Computed values

SrC2O2N2 (R3c), interstitial H
functional: DD-RSH-CAM
transition level (+/-) above Ev: 4.58 eV
transition level (+/-) below Ec: 2.70 eV

monoclinic ErMoO4F (P21/c), Mo on the Er site
functional: r2SCAN with HSE06 band edges
remark: further charges may be stable; 4f levels left out
triple donor level (3+/2+) above Ev: 1.54 eV
triple donor level (3+/2+) below Ec: 3.70 eV
double donor level (2+/+) above Ev: 2.49 eV
double donor level (2+/+) below Ec: 2.75 eV
donor level (+/0) above Ev: 3.02 eV
donor level (+/0) below Ec: 2.22 eV

hexagonal La2O3, pair made of a N-for-O substitution and an Y-for-La substitution
functional: hybrid DFT (HSE06)
remark: the host may rearrange around N_O–Y_La(+3); the host may rearrange around N_O–Y_La(+2)
triple donor level (3+/2+) above Ev: 1.73 eV
triple donor level (3+/2+) below Ec: 3.58 eV

rhombohedral potassium terbium sulfide KTbS2 (R-3m), K self-interstitial
functional: DD-RSH-CAM
remark: 4f levels left out
donor level (+/0) above Ev: 3.89 eV
donor level (+/0) below Ec: 0.06 eV

β-Ga2O3, pair made of a Li-for-Ga substitution and a Li-for-Ga substitution
functional: DFT (r2SCAN)
remark: the host may rearrange around Li_Ga–Li_Ga(+2); the host may rearrange around Li_Ga–Li_Ga(+1)
double donor level (2+/+) above Ev: -0.01 eV

tetragonal silver copper aluminum telluride AgCuAl2Te4 (I-42m), N-for-Te substitution
functional: DD-RSH-CAM
acceptor level (0/-) above Ev: 0.07 eV
acceptor level (0/-) below Ec: 1.73 eV

strontium vanadate fluorapatite (Sr5V3O12F), interstitial H
functional: hybrid DFT (HSE06)
donor level (+/0) above Ev: 3.71 eV
donor level (+/0) below Ec: 1.96 eV
acceptor level (0/-) above Ev: 4.92 eV
acceptor level (0/-) below Ec: 0.74 eV

cubic magnesium cadmium oxide MgCd3O4 (P-43m), N-for-O substitution
functional: hybrid DFT (HSE06)
remark: further charges may be stable
acceptor level (0/-) above Ev: 1.82 eV
acceptor level (0/-) below Ec: 0.01 eV

monoclinic KH3Se2O8 (P21/c), H vacancy, site multiplicity 4, Wyckoff letter e, coordinates 0.23 0.57 0.5
functional: hybrid DFT (HSE06)
transition level (+/-) above Ev: 1.78 eV
transition level (+/-) below Ec: 4.04 eV

trigonal SrMg2Bi2 intermetallic (P-3m1), Mg self-interstitial
functional: r2SCAN+rVV10 with HSE06 band edges
remark: further charges may be stable
double donor level (2+/+) above Ev: 0.45 eV
double donor level (2+/+) below Ec: 0.68 eV
donor level (+/0) above Ev: 0.74 eV
donor level (+/0) below Ec: 0.39 eV

SrIn2Se4 (Fddd), Li on Sr's site, site 16f at 0.12 0.37 0.12
functional: r2SCAN+rVV10 with HSE06 band edges
remark: further charges may be stable
acceptor level (0/-) above Ev: 0.52 eV
acceptor level (0/-) below Ec: 2.03 eV

orthorhombic gallium sulfide Ga2S3 (Imm2), Sn-for-Ga substitution
functional: DD-RSH-CAM
remark: further charges may be stable
transition level (+/-) above Ev: 1.88 eV
transition level (+/-) below Ec: 1.27 eV

AgCd2GaS4 (I-42m), F on S's site
functional: r2SCAN with HSE06 band edges
transition level (+/-) above Ev: 1.89 eV
transition level (+/-) below Ec: 0.21 eV

CdSbP (C2), Se on P's site
functional: DD-RSH-CAM
donor level (+/0) above Ev: 0.65 eV
donor level (+/0) below Ec: 0.00 eV

tetragonal zinc tantalum oxide ZnTa2O6 (P42/mnm), Al-for-Zn substitution
functional: r2SCAN with HSE06 band edges
donor level (+/0) above Ev: 3.84 eV
donor level (+/0) below Ec: 0.63 eV

monoclinic strontium neodymium tantalum oxide Sr2NdTaO6 (P21/c), Ta on the Nd site
functional: r2SCAN with HSE06 band edges
remark: 4f levels left out
double donor level (2+/+) above Ev: 4.46 eV
double donor level (2+/+) below Ec: 0.82 eV